formula & space group & method & Re ε$_r$ at 633 nm wavelength & imaginary part of the dielectric function at 633 nm \\
\hline
ScTaFe$_2$ & P4/mmm, No. 123 & r²SCAN & 11 & 24 \\